Computed values

PET-OMAD-S (machine-learned potential) run on tetragonal MgCu₂Te₂ (P4̄m2, no. 115) finished: volume of the conventional unit cell = 115.9 Å³, number of atoms in the cell = 5